Calculated properties

LaFeNi<sub>4</sub> (space group P-6m2, #187) / r2SCAN / partial DOS of La 5d states at E<sub>F</sub> per eV and La atom: 0.34 / partial DOS of La 4f states at E<sub>F</sub> per eV and La atom: 0.073 / partial DOS of Fe 3d states at E<sub>F</sub> per eV and Fe atom: 0.60 / partial DOS of Ni 3d states at E<sub>F</sub> per eV and Ni atom: 0.54
YSc<sub>2</sub>Mg (space group Immm, #71) / r2SCAN / partial DOS of Y 4d states at E<sub>F</sub> per eV and Y atom: 1.35 / partial DOS of Sc 3d states at E<sub>F</sub> per eV and Sc atom: 1.38